Calculated properties

compound & symmetry & functional & result \\
\hline
Y2InAl & Fm-3m & DFT (r2SCAN) & electrical resistivity at 300 K 27.0 μΩ-cm \\
TlHgF2 & C2/m & rev-vdW-DF2 & theoretical density 8.58 g/cm3; energy above the convex hull of competing phases 36 meV per atom \\